Simulation summary

Compound  Space group  Method  Remark  ΔE$_{mix}$ vs. P$\bar{4}$21c Pd$_4$S and P$\bar{4}$21c Pd$_4$Te [meV atom⁻¹]
Pd8 S1 Te1  P$\bar{4}$  optB88-vdW  doubtful: it includes the strain energy of another functional's geometry  2.549